Computed values

DFT-r2SCAN predicts that Heusler MgNi2In has a volume of the unit cell (Z = 4) of 228.8 Å³ and a volume per atom of 14.30 Å³.

r²SCAN+rVV10 predicts that C16H13NO2S [Cc] has a volume of the unit cell of 1263 Å³, a number of atoms in the cell of 132 and a volume per atom of 9.570 Å³.

r²SCAN+rVV10 predicts that defect chalcopyrite manganese gallium selenide has a volume of the unit cell of 344.8 Å³ and a number of atoms in the cell of 14.

DFT-PBEsol predicts that Ta3Pd2 [I4/mmm] has a volume of the unit cell (Z = 2) of 163.8 Å³ and a volume per atom of 16.38 Å³.

DFT-r2SCAN predicts that KTaO3 [Pm-3m] has a volume of the unit cell (5 atoms) of 63.55 Å³ and a volume per atom of 12.71 Å³.

r²SCANh gives NaBiTi2O6 [R3] a volume of the unit cell (hexagonal axes, Z = 3) of 349.5 Å³.

Stillinger-Weber (force field) gives Hg2SeS [P-4m2] a volume of the unit cell of 106.3 Å³ and a number of formula units Z of 1.

DFT-PBE predicts that Fe4Ni [C2/m] has a volume of the unit cell (10 atoms) of 116.0 Å³.

AM05 predicts that Zr2AuGa [Pmmm] has a volume of the unit cell of 74.11 Å³, a number of atoms in the cell of 4 and a volume per atom of 18.53 Å³.

DFT-r2SCAN predicts that Zn2H2O [I-4m2] has a volume of the unit cell (10 atoms) of 112.8 Å³.

HSEsol predicts that BiAl2Se4 [P4/nnc] has a volume of the unit cell (28 atoms) of 745.1 Å³ and a volume per atom of 26.61 Å³.

r²SCAN+D3(BJ) predicts that C12H9NOS2 [P2_1/c] (remark: doubtful: the cell isn't fully relaxed) has a volume of the unit cell of 1074 Å³, a number of atoms in the cell of 100 and a volume per atom of 10.74 Å³.